[DFT (r2SCAN)] Hf3Ru5B2 [P4/mbm]: plasma frequency = 3.33 eV, rms Fermi velocity = 3.10 ×10⁵ m/s, resistivity times mean free path = 15.3 ×10⁻¹⁶ Ω m², lowest plasma frequency = 3.05 eV, highest plasma frequency = 3.81 eV, resistivity times mean free path along best axis = 11.6 ×10⁻¹⁶ Ω m²
[DFT (r2SCAN)] K₄CePa₃O₁₂ [Im3̄m]: plasma frequency = 2.04 eV, rms Fermi velocity = 2.55 ×10⁵ m/s, resistivity times mean free path = 33.7 ×10⁻¹⁶ Ω m²
[DFT (r2SCAN)] NdRh2Si2 [I4/mmm]: plasma frequency = 4.27 eV, rms Fermi velocity = 4.83 ×10⁵ m/s, resistivity times mean free path = 15.1 ×10⁻¹⁶ Ω m², lowest plasma frequency = 3.71 eV, highest plasma frequency = 5.21 eV, resistivity times mean free path along best axis = 11.2 ×10⁻¹⁶ Ω m²
[DFT (r2SCAN)] CaAlTeO₆ [P3̄1c]: plasma frequency = 1.00 eV, rms Fermi velocity = 0.94 ×10⁵ m/s, resistivity times mean free path = 49.8 ×10⁻¹⁶ Ω m², lowest plasma frequency = 0.80 eV, highest plasma frequency = 1.30 eV, resistivity times mean free path along best axis = 30.0 ×10⁻¹⁶ Ω m²
[DFT (r2SCAN)] YRuAl [Pnma]: plasma frequency = 3.85 eV, rms Fermi velocity = 3.96 ×10⁵ m/s, resistivity times mean free path = 14.8 ×10⁻¹⁶ Ω m², lowest plasma frequency = 3.30 eV, highest plasma frequency = 4.75 eV, resistivity times mean free path along best axis = 8.99 ×10⁻¹⁶ Ω m²
[DFT (r2SCAN)] CaPtInSn [Cmc2₁]: plasma frequency = 4.20 eV, rms Fermi velocity = 7.49 ×10⁵ m/s, resistivity times mean free path = 22.2 ×10⁻¹⁶ Ω m², lowest plasma frequency = 3.85 eV, highest plasma frequency = 4.79 eV, resistivity times mean free path along best axis = 17.1 ×10⁻¹⁶ Ω m²
[DFT (r2SCAN)] Y2Cu2Al3 [C2/m]: plasma frequency = 3.64 eV, rms Fermi velocity = 4.82 ×10⁵ m/s, resistivity times mean free path = 19.4 ×10⁻¹⁶ Ω m², lowest plasma frequency = 2.88 eV, highest plasma frequency = 3.98 eV, resistivity times mean free path along best axis = 16.3 ×10⁻¹⁶ Ω m²
[DFT (r2SCAN)] La₆PdAu₂C [P2₁/c]: plasma frequency = 1.68 eV, rms Fermi velocity = 1.82 ×10⁵ m/s, resistivity times mean free path = 34.2 ×10⁻¹⁶ Ω m², lowest plasma frequency = 1.59 eV, highest plasma frequency = 1.82 eV, resistivity times mean free path along best axis = 29.3 ×10⁻¹⁶ Ω m²
[DFT (r2SCAN)] LaMgAl [P6₃/mmc]: plasma frequency = 2.47 eV, rms Fermi velocity = 5.01 ×10⁵ m/s, resistivity times mean free path = 43.3 ×10⁻¹⁶ Ω m², lowest plasma frequency = 2.39 eV, highest plasma frequency = 2.64 eV, resistivity times mean free path along best axis = 39.8 ×10⁻¹⁶ Ω m²
[DFT (r2SCAN)] ThIr2Zn2 [P4/mmm]: plasma frequency = 4.44 eV, rms Fermi velocity = 6.14 ×10⁵ m/s, resistivity times mean free path = 16.2 ×10⁻¹⁶ Ω m², lowest plasma frequency = 3.67 eV, highest plasma frequency = 4.78 eV, resistivity times mean free path along best axis = 13.9 ×10⁻¹⁶ Ω m²
[DFT (r2SCAN)] Ti₃NbC₄ [Cmmm]: plasma frequency = 5.15 eV, rms Fermi velocity = 6.71 ×10⁵ m/s, resistivity times mean free path = 12.6 ×10⁻¹⁶ Ω m², lowest plasma frequency = 5.11 eV, highest plasma frequency = 5.19 eV, resistivity times mean free path along best axis = 12.5 ×10⁻¹⁶ Ω m²
[DFT (r2SCAN)] Ag₅Au [Cmmm]: plasma frequency = 8.29 eV, rms Fermi velocity = 13.6 ×10⁵ m/s, resistivity times mean free path = 10.2 ×10⁻¹⁶ Ω m², lowest plasma frequency = 7.99 eV, highest plasma frequency = 8.58 eV, resistivity times mean free path along best axis = 9.79 ×10⁻¹⁶ Ω m²